Simulation summary

r2SCAN meta-GGA predicts that Au$_{2}$IrLa$_{8}$C (P-1, triclinic) has a field gradient Vzz (C) of 0.91 ×10²¹ V/m² and a field gradient's asymmetry (C) of 0.43.